First-principles data

We ran r²SCAN on LiTl₃Mo₂O₈ (#186) (remark: signs depend on the cell's orientation) and found that its frequency-doubling coefficient d31 is -1.80 pm/V and its frequency-doubling coefficient d33 is 0.12 pm/V.
When BaZn2In2 (P4/nmm) is calculated with r²SCAN, the N(EF) is 0.41 per eV per atom.
We ran HSE on Cr3MnO8 (Cm) and found that its V/N is 10.8 Å^3/atom.
When ScAu₂In (#123) is calculated with r²SCAN, the bulk resistivity times mean free path along the axis where the product is largest is 14.7 ×10⁻¹⁶ Ω m².